Simulation summary

crystal & space group & system & method & cubic force at classical thermal amplitudes (% of harmonic) & Γ_4ph as a percentage of Γ_total for heat-carrying phonons & tunnelling contribution as a percentage of thermal conductivity \\
\hline
orthorhombic In₂PbS₄ & #62 & T = 300 K & r2SCAN meta-GGA & 19 & 17 & 35 \\
rhombohedral NdCsS₂ & #166 & T = 300 K & r²SCAN+rVV10 & 22 & 11 & 2 \\
orthorhombic BeHgTe₂ & #33 & T = 300 K & r²SCAN+rVV10 & 22 & 20 & 6 \\
monoclinic CaAsP & #5 & T = 600 K & r2SCAN meta-GGA & 27 & 8 & 10 \\
orthorhombic Au₂BaSiTe₄ & #23 & T = 300 K & r²SCAN+rVV10 & 23 & 25 & 14 \\
CuPt3O8 & R-3m & at 300 K & r²SCAN+rVV10 & 12 & 4 & 1 \\
rhombohedral CoMg₂F₆ & #146 & T = 300 K & r²SCAN+U & 20 & 5 & 6 \\
Pm2O3 & P-3m1 & at 600 K & r2SCAN meta-GGA & 22 & 22 & 15 \\
CaMnO2 & Pmmn & at 300 K & r²SCAN+U & 16 & 18 & 10 \\
orthorhombic BiCu₂O₆P & #62 & T = 600 K & r2SCAN meta-GGA & 21 & 27 & 38 \\
monoclinic MnCuCaTe₃ & #11 & T = 300 K & r²SCAN+rVV10 & 26 & 13 & 13 \\
double perovskite WCoBa₂O₆ & - & T = 600 K & r²SCAN+U & 23 & 15 & 14 \\
antiperovskite Ca3SnO & Pm-3m & at 300 K & r2SCAN meta-GGA & 13 & 10 & 4 \\
tetragonal MoNbSnO₆ & #102 & T = 300 K & r²SCAN+U & 15 & 4 & 3 \\
cubic IrBiSe & #198 & T = 600 K & r2SCAN meta-GGA & 18 & 5 & 2 \\
normal spinel TiMg₂O₄ & #227 & T = 600 K & r2SCAN meta-GGA & 22 & 8 & 7 \\
monoclinic V₂CoS₆ & #12 & T = 600 K & r²SCAN+rVV10 & 22 & 8 & 3 \\
Na4NpO5 & I4/m & at 300 K & r2SCAN meta-GGA & 16 & 14 & 5 \\
orthorhombic Pt₃CdO₆ & #65 & T = 300 K & r2SCAN meta-GGA & 12 & 5 & 0.00 \\
triclinic Zr₃Gd₄O₁₂ & #2 & T = 600 K & r2SCAN meta-GGA & 19 & 18 & 46 \\
tetragonal Sn₇Ir₅ & #107 & T = 300 K & r2SCAN meta-GGA & 17 & 5 & 9 \\
rhombohedral NbTaLi₂O₆ & #146 & T = 300 K & r2SCAN meta-GGA & 16 & 6 & 9 \\
rhombohedral Ni₂CrTi₃P₆O₂₄ & #146 & T = 300 K & r²SCAN+U & 14 & 16 & 22 \\
alpha-W₂ErKO₈ & - & T = 300 K & r2SCAN meta-GGA & 14 & 10 & 13 \\